crystal & space group & method & remark & result \\
\hline
HfTiN$_{2}$S & I4mm, tetragonal & DFT (LDA) & doubtful & mean electron mass 0.23 m_e \\
LiHCl$_{2}$ & Cm, monoclinic & r²SCAN+rVV10 & - & mean Bader charge (Li) 0.90 e; mean Bader charge (H) 0.39 e; mean Bader charge (Cl) -0.64 e \\
lithium gadolinium chloride (LiGdCl$_{4}$) & I4$_{1}$/a, tetragonal & DFT-r2SCAN & - & mean Bader charge (Li) 0.91 e; mean Bader charge (Gd) 2.15 e; mean Bader charge (Cl) -0.76 e \\
Na$_{2}$Ni(AsO$_{4}$)(CO$_{3}$) & P2$_{1}$/m, monoclinic & r²SCAN+U shifted to the HSE06 gap & - & calculated onset above band gap 0.40 eV; onset of direct absorption at 10 per μm 1.78 eV; direct absorption at 589 nm 17 per μm; efficiency of an ideal solar cell 0.5 μm thick by direct absorption 19.9 % \\